{"formula": "Sc3WO7", "sg": "C2221", "case": "(001) surface, ending in 2 O over ScW, from the bulk band edges", "xc": "HSE06", "VBM depth below vacuum [eV]": 5.03}